Task: estimate the r²SCAN+rVV10 result for FeBiBa₂Se₅ (space group Pnma).
Answer: elastic constant (C44) 30.1 GPa, elastic constant (C55) 16.3 GPa and elastic constant (C66) 17.2 GPa